First-principles data

Within MACE-MPA-0 (machine-learned potential), MgPt2Co (C2/m) is found to have a unit cell volume of 116.5 Å³ and a number of formula units Z of 2.